DFT results

Sr2CoPO6 in Fm-3m, no. 225 was studied in BLYP, where its density of states within about 0.2 eV of the Fermi level equals 0.385 states/eV per atom, its spin polarisation near the Fermi level equals -99.93 % and its largest spin moment on one atom equals 2.770 μB.
Neutral interstitial N (N(i)) in Mo2N3 in Cm, no. 8 (nitrogen-rich, 30 atoms/cell) was studied in PBEsol, where its formation energy equals 3.45 eV.
Mg17In12 in I-43m, no. 217 was studied in r²SCAN, where its plasma frequency equals 4.00 eV, its rms Fermi velocity equals 6.42 ×10⁵ m/s and its resistivity times mean free path equals 21.8 ×10⁻¹⁶ Ω m².
Sb2S2Te in Cm, no. 8 was studied in PET-OMAD-S+D3(BJ) (machine-learned potential), where its highest zone-centre vibration of the computed cell equals 245.0 cm⁻¹.